DFT results

We ran r²SCAN on monoclinic BiCa$_{2}$K$_{3}$O$_{6}$ (No. 12) and found that its V$_{zz}$ at the Ca nucleus is 3.26 ×10²¹ V/m², its EFG asymmetry (Ca) is 0.03, its magnitude of C$_{Q}$(Ca) is 3.21 MHz, its highest ν$_{NQR}$(Ca) is 0.688 MHz, its V$_{zz}$ at the Bi nucleus is 6.25 ×10²¹ V/m² and its EFG asymmetry (Bi) is 0.08.
We ran r²SCAN on tetragonal Ca$_{2}$Ge$_{4}$PdZn$_{3}$ (No. 115) and found that its V$_{zz}$ at the Ca nucleus is 0.71 ×10²¹ V/m², its EFG asymmetry (Ca) is 0.73, its magnitude of C$_{Q}$(Ca) is 0.697 MHz, its highest ν$_{NQR}$(Ca) is 0.141 MHz, its V$_{zz}$ at the Pd nucleus is -0.36 ×10²¹ V/m² and its EFG asymmetry (Pd) is 0.00.